DFT results

r2SCAN+rVV10 predicts that strontium iodide (SrI2) in Pnma, #62 has an effective mass of electrons of 0.74 m0.